First-principles data

Pt$_3$In$_2$ (No. 194), neutral V$_{Pt}$, platinum-rich environment | r²SCAN | unrelaxed formation energy: 1.67 eV | change of net moment: 0.0 μB
Y$_3$Ge$_5$ (No. 43), neutral V$_{Y}$, Wyck. 16b, frac. coords. 0.01 0.17 0.51, Y-rich environment | r²SCAN | unrelaxed formation energy: 3.83 eV
Ta$_3$Ni$_2$Si (No. 227), neutral V$_{Ni}$, nickel-rich environment | r²SCAN | unrelaxed formation energy: 2.58 eV | change of net moment: 0.0 μB
NbAu$_2$ (No. 191), neutral V$_{Au}$, gold-rich environment | r²SCAN | unrelaxed formation energy: 1.89 eV | change of net moment: 0.0 μB
ZrTi$_2$N$_4$ (No. 63), neutral V$_{Ti}$, titanium-rich environment | r²SCAN | unrelaxed formation energy: 12.35 eV | change of net moment: 0.0 μB
AuCu3-type UGe$_3$, neutral V$_{U}$, uranium-rich environment | r²SCAN | unrelaxed formation energy: 3.25 eV | change of net moment: 1.9 μB
Mn$_3$ZnC (No. 221), neutral V$_{C}$, carbon-rich environment | r²SCAN | unrelaxed formation energy: 1.05 eV | change of net moment: 1.5 μB
BaSb2 (P21/m), neutral Ba vacancy, Ba-rich | r²SCAN+rVV10 | unrelaxed formation energy: 3.83 eV
fluorite-type PtAl$_2$, neutral V$_{Al}$, aluminum-rich environment | r²SCAN | unrelaxed formation energy: 2.53 eV | change of net moment: 0.0 μB
SrMo$_2$O$_5$(SeO$_3$)$_2$ (No. 2), neutral V$_{O}$, O-rich chemical potentials, position 2i, (x, y, z) = (0.17, 0.48, 0.34) | r²SCAN+rVV10 | unrelaxed formation energy: 2.82 eV | change of net moment: 0.0 μB
CrV$_2$S$_4$ (No. 12), neutral Vac$_{S}$, S-rich chemical potentials, position 4i, (x, y, z) = (0.37, 0, 0.03) | r²SCAN | unrelaxed formation energy: 3.61 eV | change of net moment: 0.1 μB